Calculated properties

At the r²SCAN+rVV10 level, Ba₄AcS₅ (No. 87) shows a conventional cell volume of 627.6 Å³, a number of atoms in the cell of 20 and a volume per atom of 31.38 Å³.
According to r²SCAN, SrPtSi₂ (No. 166) has a unit cell volume (hexagonal axes) of 248.3 Å³ and a number of atoms in the cell of 12.
According to GGA-PBEsol, ordered In₀.₇₅Al₀.₂₅Sb (No. 38) has a unit cell volume (16 atoms) of 531.7 Å³.
According to PBE+D3(BJ), In2GaAlAs4 (Pmm2) has a unit cell volume of 207.9 Å³ and a number of atoms in the cell of 8.
At the r²SCAN level, Mg2Zr3TiC2 (P3m1) shows a volume of the unit cell of 145.8 Å³ and a number of atoms in the cell of 8.
At the rev-vdW-DF2 level, half-Heusler LuPtBi shows a cell volume (Z = 4) of 296.3 Å³ and a volume per atom of 24.70 Å³.
According to r²SCAN, Sr₂Zr₃O₈ (No. 12) has a volume of the conventional unit cell of 400.4 Å³, a number of formula units Z of 2 and a volume per atom of 15.40 Å³.
According to r²SCAN+U, BaCr₂RuO₆ (No. 149) has a unit cell volume of 129.4 Å³ and a number of formula units Z of 1.